Q: What does r²SCAN give for LaNi₄Zn (#216)?
A: The unit cell volume is 343.0 Å³ and the number of atoms in the cell is 24.